First-principles data

AgCN4H4 in P-1, electrons / r2SCAN + SOC / maximum S²σ/τ at 300 K for abs(S) ≥ 100 μV/K: 9.7 ×10¹⁰ W/(m K² s)
Pd2OF3 in Pm / DFT (r2SCAN) / second-order elastic constant C11: 101 GPa / second-order elastic constant C12: 75.8 GPa / second-order elastic constant C13: 80.6 GPa / second-order elastic constant C22: 144 GPa / second-order elastic constant C23: 86.9 GPa / second-order elastic constant C33: 107 GPa
In3Zr in I4/mmm, +2.4% (001) biaxial strain, out-of-plane dimension fixed / HSEsol / lowest optical phonon frequency at Γ (imaginary shown as negative): 74.09 cm-1
ScAuS2 in R-3m / DFT (r2SCAN) / in-plane electron effective mass m*ab: 0.71 m0 / electron effective mass along c: 0.51 m0